* C3S2Cl4 (P-1, no. 2): r²SCAN+D4 unit-cell volume (Z = 2) 391.9 Å³
* CrSiP (C2/m, no. 12): DFT (r2SCAN) unit cell volume 155.2 Å³, number of atoms in the cell 12
* Ba2YVO6 (Cmc21, no. 36): DFT (r2SCAN) volume of the unit cell 696.8 Å³, number of atoms in the cell 40
* SrLaAgSe3 (P21/m, no. 11): DFT (r2SCAN) unit cell volume (12 atoms) 339.3 Å³
* SnGe (I212121, no. 24): PET-MAD-S 1.6 (machine-learned potential) conventional cell volume 463.7 Å³, number of formula units Z 8
* KC2O2N7 (P21/c, no. 14): DFT (r2SCAN) cell volume (Z = 4) 675.8 Å³
* Y11ThTa3TcO28 (P1, no. 1): DFT (r2SCAN) unit-cell volume 588.3 Å³, number of atoms in the cell 44
* Lu3YC3 (R3c, no. 161): DFT (r2SCAN) unit cell volume (hexagonal axes) 676.6 Å³, number of atoms in the cell 42
* rock-salt ScN (Fm-3m): DFT (r2SCAN) cell volume V (8 atoms) 91.04 Å³
* Nb2Mo2V3CrC4 (I4mm, no. 107): DFT (r2SCAN) cell volume V 279.5 Å³, number of formula units Z 2
* ZrMo2O8 (P-3m1, no. 164): DFT (LDA) volume of the conventional unit cell 168.8 Å³, number of atoms in the cell 11, volume per atom 15.34 Å³
* RbIO2F2 (Pca21, no. 29): DFT (r2SCAN) cell volume V (24 atoms) 454.8 Å³
* CuScSe2 (I-42d): DFT (PBEsol) unit cell volume (16 atoms) 376.2 Å³
* Na2MnTi2Te6 (C2/m, no. 12): r²SCAN+rVV10 unit cell volume 623.5 Å³, number of formula units Z 2
* Ca2Pt6Ge3 (P-62m, no. 189): DFT (r2SCAN) unit-cell volume 201.9 Å³, number of atoms in the cell 11
* AuGaCl4 (P-42c, no. 112): DFT (r2SCAN) unit-cell volume (12 atoms) 346.2 Å³
* CaPd4Au3 (Pmma, no. 51): DFT (r2SCAN) unit cell volume (16 atoms) 272.6 Å³, volume per atom 17.04 Å³
* AgPbZrNbO6 (R3, no. 146): DFT (r2SCAN) unit-cell volume (hexagonal axes, 30 atoms) 399.0 Å³
* Al2B (R-3m, no. 166): DFT (r2SCAN) unit-cell volume (hexagonal axes, Z = 6) 226.3 Å³
* InGaS3 (Cc, no. 9): r²SCAN+rVV10 unit-cell volume (Z = 4) 477.8 Å³
* AuSn5Sb4 (I4/mmm, no. 139): DFT (r2SCAN) volume of the conventional unit cell (Z = 2) 554.4 Å³, volume per atom 27.72 Å³
* fluorite-type CuAl2 (Fm-3m): DFT (PBEsol) volume of the unit cell 187.1 Å³, number of atoms in the cell 12
* α-V2O5: LAK cell volume (14 atoms) 177.8 Å³, volume per atom 12.70 Å³
* AuVO4 (Imma, no. 74): DFT (r2SCAN) conventional cell volume 300.2 Å³, number of formula units Z 4
* Sc3Ni2Ga (P4/mmm): DFT (r2SCAN) volume of the conventional unit cell 99.78 Å³, number of formula units Z 1
* Y3Se2SF3 (R32): DFT (r2SCAN) unit cell volume (hexagonal axes) 480.8 Å³, number of atoms in the cell 27
* Ni6CoO8 (Immm): DFT (r2SCAN) volume of the conventional unit cell 283.2 Å³, number of atoms in the cell 30
* RhPt4 (I4/m): DFT (r2SCAN) conventional cell volume (Z = 2) 150.5 Å³
* PtAl (R-3m, no. 166): rev-vdW-DF2 conventional cell volume (hexagonal axes) 205.9 Å³, number of atoms in the cell 12
* TiVMo2O6 (R3, no. 146): DFT (r2SCAN) (remark: doubtful) cell volume (hexagonal axes) 322.0 Å³, number of atoms in the cell 30
* LaInZnSe3 (P21/m, no. 11): DFT (PBEsol) volume of the conventional unit cell 345.4 Å³, number of atoms in the cell 12
* Ta3VPd4 (I4mm, no. 107): DFT (PBEsol) cell volume V 249.5 Å³, number of atoms in the cell 16